Simulation summary

Compound	Symmetry	Theory	Result
TlU2O6	Imma	r2SCAN+U	electron density of states mass 15 m_e; effective density of conduction states at 300 K 1.4e+21 per cm³; distance to the next conduction band of its spin 0.00 eV; hole density of states mass 28 m_e; effective density of valence states at 300 K 3.7e+21 per cm³; distance to the next valence band of its spin 0.99 eV
Fr2PoO3	P-3	r2SCAN+rVV10	electron density of states mass 1.7 m_e; effective density of conduction states at 300 K 5.4e+19 per cm³; distance to the next conduction band 0.61 eV; hole mass 3.8 m_e; hole density of states mass 5.6 m_e; effective density of valence states at 300 K 3.3e+20 per cm³
C6H15NO2	P-1	r2SCAN+rVV10	electron density of states mass 2.2 m_e; effective density of conduction states at 300 K 7.9e+19 per cm³; distance to the next conduction band 0.10 eV; hole mass 6.6 m_e; hole density of states mass 8.5 m_e; effective density of valence states at 300 K 6.2e+20 per cm³
Cs3OBr	P63/mmc	r2SCAN+rVV10	electron density of states mass 0.37 m_e; effective density of conduction states at 300 K 5.7e+18 per cm³; distance to the next conduction band 1.00 eV; hole mass 11 m_e; hole density of states mass 25 m_e; effective density of valence states at 300 K 3.1e+21 per cm³
RbBa2ReN4	Pmn21	DFT-r2SCAN	electron density of states mass 1.3 m_e; effective density of conduction states at 300 K 3.7e+19 per cm³; distance to the next conduction band 0.46 eV; hole mass 4.8 m_e; hole density of states mass 6.0 m_e; effective density of valence states at 300 K 3.7e+20 per cm³
C4H10N16O8	P-1	r2SCAN+rVV10	electron density of states mass 7.1 m_e; effective density of conduction states at 300 K 4.7e+20 per cm³; distance to the next conduction band 0.35 eV; hole mass 13 m_e; hole density of states mass 9.8 m_e; effective density of valence states at 300 K 7.7e+20 per cm³
Y4N2S3	C2/m	DFT-r2SCAN	electron density of states mass 2.2 m_e; effective density of conduction states at 300 K 7.9e+19 per cm³; distance to the next conduction band 1.07 eV; hole mass 0.79 m_e; hole density of states mass 1.1 m_e; effective density of valence states at 300 K 2.9e+19 per cm³
Cs2RbAsO4	Imm2	DFT-r2SCAN	electron density of states mass 0.46 m_e; effective density of conduction states at 300 K 7.9e+18 per cm³; distance to the next conduction band 1.56 eV; hole mass 9.3 m_e; hole density of states mass 13 m_e; effective density of valence states at 300 K 1.2e+21 per cm³
NaC2O3N2H3	P21/m	DFT-r2SCAN	electron density of states mass 7.3 m_e; effective density of conduction states at 300 K 5e+20 per cm³; distance to the next conduction band 0.00 eV; hole mass 2.1 m_e; hole density of states mass 2.2 m_e; effective density of valence states at 300 K 8.2e+19 per cm³
SrCa2H6	Immm	DFT-r2SCAN	electron density of states mass 1.2 m_e; effective density of conduction states at 300 K 3.5e+19 per cm³; distance to the next conduction band 0.84 eV; hole mass 0.33 m_e; hole density of states mass 0.32 m_e; effective density of valence states at 300 K 4.6e+18 per cm³
K4HgSb2	R-3m	r2SCAN+rVV10	electron density of states mass 0.28 m_e; effective density of conduction states at 300 K 3.7e+18 per cm³; distance to the next conduction band 1.31 eV; hole mass 3.2 m_e; hole density of states mass 9.6 m_e; effective density of valence states at 300 K 7.5e+20 per cm³
C16H14N2O4	P-1	r2SCAN+rVV10	electron density of states mass 2.9 m_e; effective density of conduction states at 300 K 1.3e+20 per cm³; distance to the next conduction band 0.24 eV; hole mass 5.7 m_e; hole density of states mass 6.1 m_e; effective density of valence states at 300 K 3.8e+20 per cm³
K2TlBO3	Pmmn	DFT-r2SCAN	electron density of states mass 1.5 m_e; effective density of conduction states at 300 K 4.4e+19 per cm³; distance to the next conduction band 0.00 eV; hole mass 1.5 m_e; hole density of states mass 4.3 m_e; effective density of valence states at 300 K 2.2e+20 per cm³
BaLuF5	C2/c	DFT-r2SCAN	electron density of states mass 0.58 m_e; effective density of conduction states at 300 K 1.1e+19 per cm³; distance to the next conduction band 0.61 eV; hole mass 31 m_e; hole density of states mass 21 m_e; effective density of valence states at 300 K 2.4e+21 per cm³
CsRb2AgF4	Cmcm	DFT-r2SCAN	electron density of states mass 0.61 m_e; effective density of conduction states at 300 K 1.2e+19 per cm³; distance to the next conduction band 0.33 eV; hole mass 4.8 m_e; hole density of states mass 14 m_e; effective density of valence states at 300 K 1.3e+21 per cm³
Bi3(TeO6)(BO3)	P63	DFT-r2SCAN	electron density of states mass 0.61 m_e; effective density of conduction states at 300 K 1.2e+19 per cm³; distance to the next conduction band 0.38 eV; hole mass 1.3 m_e; hole density of states mass 2.0 m_e; effective density of valence states at 300 K 6.9e+19 per cm³
KYSiSe4	P21	r2SCAN+rVV10	electron density of states mass 2.2 m_e; effective density of conduction states at 300 K 8.2e+19 per cm³; distance to the next conduction band 0.33 eV; hole mass 1.1 m_e; hole density of states mass 2.7 m_e; effective density of valence states at 300 K 1.1e+20 per cm³
CaPmCuSe3	P21/m	r2SCAN+rVV10	electron density of states mass 1.3 m_e; effective density of conduction states at 300 K 3.6e+19 per cm³; distance to the next conduction band 0.52 eV; hole mass 1.1 m_e; hole density of states mass 4.0 m_e; effective density of valence states at 300 K 2e+20 per cm³
Ba4Hf3S10	I4/mmm	r2SCAN+rVV10	electron density of states mass 0.71 m_e; effective density of conduction states at 300 K 1.5e+19 per cm³; distance to the next conduction band 0.01 eV; hole mass 1.7 m_e; hole density of states mass 2.8 m_e; effective density of valence states at 300 K 1.2e+20 per cm³
Mn3TeO8	P1	r2SCAN+U	electron density of states mass 4.1 m_e; effective density of conduction states at 300 K 2.1e+20 per cm³; distance to the next conduction band of its spin 0.29 eV; hole mass 2.5 m_e; hole density of states mass 3.9 m_e; effective density of valence states at 300 K 2e+20 per cm³
Cs4K2SbAs	P-6m2	r2SCAN+rVV10	electron density of states mass 0.21 m_e; effective density of conduction states at 300 K 2.4e+18 per cm³; distance to the next conduction band 1.48 eV; hole mass 2.3 m_e; hole density of states mass 4.5 m_e; effective density of valence states at 300 K 2.4e+20 per cm³
Sr2GaUO6	P21/c	r2SCAN+U	electron density of states mass 3.3 m_e; effective density of conduction states at 300 K 1.5e+20 per cm³; distance to the next conduction band of its spin 0.08 eV; hole density of states mass 39 m_e; effective density of valence states at 300 K 6.1e+21 per cm³; distance to the next valence band of its spin 1.07 eV
RbGa3P6O20	C2221	DFT-r2SCAN	electron density of states mass 0.55 m_e; effective density of conduction states at 300 K 1e+19 per cm³; distance to the next conduction band 0.73 eV; hole mass 10 m_e; hole density of states mass 11 m_e; effective density of valence states at 300 K 9e+20 per cm³
C12H44Cl12In2N6O4	P-1	r2SCAN+rVV10	electron density of states mass 1.4 m_e; effective density of conduction states at 300 K 4.2e+19 per cm³; distance to the next conduction band 0.12 eV; hole mass 17 m_e; hole density of states mass 10 m_e; effective density of valence states at 300 K 8.2e+20 per cm³
Lu15YO24	C2	DFT-r2SCAN	electron density of states mass 0.45 m_e; effective density of conduction states at 300 K 7.6e+18 per cm³; distance to the next conduction band 0.89 eV; hole mass 3.9 m_e; hole density of states mass 4.7 m_e; effective density of valence states at 300 K 2.5e+20 per cm³
BaCoCr2O8	C2/m	r2SCAN+U	electron density of states mass 1.2 m_e; effective density of conduction states at 300 K 3.5e+19 per cm³; distance to the next conduction band of its spin 0.38 eV; distance to the conduction bottom of the other spin 0.33 eV; hole mass 3.0 m_e; hole density of states mass 2.1 m_e
K2MnHf2Se6	C2/m	r2SCAN+rVV10	electron density of states mass 2.0 m_e; effective density of conduction states at 300 K 6.9e+19 per cm³; distance to the next conduction band of its spin 0.01 eV; hole mass 3.1 m_e; hole density of states mass 7.9 m_e; effective density of valence states at 300 K 5.5e+20 per cm³
Fr2TlCeF6	Fm-3m	r2SCAN+U	electron density of states mass 5.8 m_e; effective density of conduction states at 300 K 3.5e+20 per cm³; distance to the next conduction band of its spin 0.00 eV; distance to the conduction bottom of the other spin 0.03 eV; hole density of states mass 28 m_e; effective density of valence states at 300 K 3.7e+21 per cm³
K2NdP2S7	P21/c	r2SCAN+rVV10	electron density of states mass 2.0 m_e; effective density of conduction states at 300 K 6.9e+19 per cm³; distance to the next conduction band 0.00 eV; hole mass 1.8 m_e; hole density of states mass 3.1 m_e; effective density of valence states at 300 K 1.4e+20 per cm³
C24H46Cl2P2Pt	P-1	r2SCAN+rVV10	electron density of states mass 13 m_e; effective density of conduction states at 300 K 1.2e+21 per cm³; distance to the next conduction band 0.98 eV; hole density of states mass 22 m_e; effective density of valence states at 300 K 2.7e+21 per cm³; distance to the next valence band 0.31 eV
TcP3	Pnma	DFT-r2SCAN	electron density of states mass 2.8 m_e; effective density of conduction states at 300 K 1.2e+20 per cm³; distance to the next conduction band 0.04 eV; hole mass 1.0 m_e; hole density of states mass 1.4 m_e; effective density of valence states at 300 K 4.1e+19 per cm³
C32H36N8O2Tl2	P-1	r2SCAN+rVV10	electron density of states mass 6.3 m_e; effective density of conduction states at 300 K 4e+20 per cm³; distance to the next conduction band 0.00 eV; hole mass 23 m_e; hole density of states mass 17 m_e; effective density of valence states at 300 K 1.7e+21 per cm³